| compound | symmetry | system | theory | maximum first-shell Cr–neighbour separation r_max [Å] |
|---|---|---|---|---|
| C₃H₆CrN₂O₆ | P2₁/m, #11 | under biaxial strain of -1.5% in the (001) plane | r2SCAN+rVV10 | 1.561 |